DFT-r2SCAN gives VW (P2₁/m, monoclinic) a reflectance (λ = 450 nm) of 55 %, a reflectance (λ = 550 nm) of 55 %, a reflectance (λ = 633 nm) of 57 % and a reflectance (λ = 650 nm) of 57 %. DFT-r2SCAN predicts that CaNi₂Al₉ (I4₁/amd, tetragonal) has a reflectance (λ = 450 nm) of 63 %, a reflectance (λ = 550 nm) of 67 %, a reflectance (λ = 633 nm) of 68 % and a reflectance (λ = 650 nm) of 69 %. DFT-r2SCAN predicts that TiNbSnN (P-6m2, hexagonal) has a reflectance (λ = 450 nm) of 53 %, a reflectance (λ = 550 nm) of 47 %, a reflectance (λ = 633 nm) of 55 % and a reflectance (λ = 650 nm) of 57 %. DFT-r2SCAN gives EuRh3C (Pm-3m) a reflectance (λ = 450 nm) of 49 %, a reflectance (λ = 550 nm) of 55 %, a reflectance (λ = 633 nm) of 54 % and a reflectance (λ = 650 nm) of 54 %. DFT-r2SCAN gives ZrRhAg₂ (I4/mmm, tetragonal) a reflectance (λ = 450 nm) of 60 %, a reflectance (λ = 550 nm) of 55 %, a reflectance (λ = 633 nm) of 50 % and a reflectance (λ = 650 nm) of 49 %. DFT-r2SCAN gives Ca₂Pd₃Si₅ (Ibam, orthorhombic) a reflectance (λ = 450 nm) of 43 %, a reflectance (λ = 550 nm) of 50 %, a reflectance (λ = 633 nm) of 55 % and a reflectance (λ = 650 nm) of 56 %. DFT-r2SCAN predicts that SrPd₄BiAs₂ (P4/mmm, tetragonal) has a reflectance (λ = 450 nm) of 42 %, a reflectance (λ = 550 nm) of 40 %, a reflectance (λ = 633 nm) of 47 % and a reflectance (λ = 650 nm) of 48 %. DFT-r2SCAN predicts that Nb4AuC2Sb (P-6m2) has a reflectance (λ = 450 nm) of 51 %, a reflectance (λ = 550 nm) of 53 %, a reflectance (λ = 633 nm) of 56 % and a reflectance (λ = 650 nm) of 57 %. DFT-r2SCAN gives Sc2AgZn6 (P6/mmm) a reflectance (λ = 450 nm) of 49 %, a reflectance (λ = 550 nm) of 52 %, a reflectance (λ = 633 nm) of 58 % and a reflectance (λ = 650 nm) of 59 %. DFT-r2SCAN gives Ba₅Au₄Zn (P4/mmm, tetragonal) a reflectance (λ = 450 nm) of 37 %, a reflectance (λ = 550 nm) of 40 %, a reflectance (λ = 633 nm) of 48 % and a reflectance (λ = 650 nm) of 50 %. DFT-r2SCAN predicts that Nb₃VMn₄ (P4/mmm, tetragonal) has a reflectance (λ = 450 nm) of 58 %, a reflectance (λ = 550 nm) of 58 %, a reflectance (λ = 633 nm) of 59 % and a reflectance (λ = 650 nm) of 59 %. DFT-r2SCAN predicts that Ca4Ga3Ge (Pmm2) has a reflectance (λ = 450 nm) of 40 %, a reflectance (λ = 550 nm) of 50 %, a reflectance (λ = 633 nm) of 46 % and a reflectance (λ = 650 nm) of 44 %.